DFT results

compound & symmetry & system & method & remark & result \\
\hline
Ag3PSe4 & P-43n & Sn substituting for P, 1 in 4 & HSE06 & doubtful: it includes the strain energy of another functional's geometry & ΔE$_{sub}$ 0.09 eV \\
Gd$_2$HgO$_4$ & C2/m & - & HSE06 & - & Young's modulus calculated with HSE06 130 GPa; G$_{HSE06}$ 50 GPa; B 113.2 GPa \\